Computed values

L12 titanium trialuminide [Pm-3m] was studied in HSE03 (remark: without LO-TO splitting), where its highest Γ-point phonon frequency equals 353 cm⁻¹.
Within r2SCAN0, matlockite-type lead fluorobromide is found to have an orientation-averaged shear modulus G of 17.9 GPa, an E (polycrystalline average) of 46.5 GPa, an isotropic transverse contraction ratio of 0.300, a C11 of 80.2 GPa, a C12 of 39.3 GPa and a C13 of 32.1 GPa.
La2PdScO6 [C2/m] was studied in r2SCAN, where its mean atomic spin moment of palladium including its induced spin density equals 1 μ_B.
Within r2SCAN, La3Pd4Si2 [C2/m] is found to have a real permittivity ε′ at 633 nm of -0.44 and an imaginary part of the dielectric function at 633 nm of 14.